Simulation summary

| Compound | Symmetry | Functional | Remark | Result |
|---|---|---|---|---|
| K6VBiTe3 | P6_3mc, #186 | DFT (r2SCAN) | - | cell volume V (22 atoms) 893.9 Å³ |
| SrB2O4 (strontium metaborate) | Pccn, #56 | DFT (r2SCAN) | - | cell volume V (Z = 8) 638.4 Å³ |
| K5BaNb6O18 | P-3m1, #164 | DFT (r2SCAN) | - | unit cell volume (Z = 1) 388.5 Å³ |
| Cs2RbSnF6 | R-3m | DFT (r2SCAN) | - | volume of the conventional unit cell (hexagonal axes) 1412 Å³; number of formula units Z 6 |
| monoclinic wolframite-type copper(II) tungstate | P2/c, #13 | DFT (LDA) | not the ground state; doubtful | cell volume 123.5 Å³; number of atoms in the cell 12 |
| Cs2AgTaS4 | Fddd, #70 | DFT (PBE) | - | cell volume V (Z = 8) 2214 Å³ |
| low quartz (silicon dioxide) | - | DFT (LDA) | - | unit cell volume (Z = 3) 102.7 Å³ |
| ZrNbN2 | P4/mmm | DFT (PBEsol) | - | unit cell volume 44.25 Å³; number of atoms in the cell 4; volume per atom 11.06 Å³ |